Computed values

According to GGA-PBEsol, a substitutional H impurity at the O site (4-fold site) in monoclinic gadolinium orthoniobate (doped with 3.12% hydrogen) has a net spin magnetisation per cell of 55 μ_B and a maximum atom-resolved spin moment of 6.867 μ_B.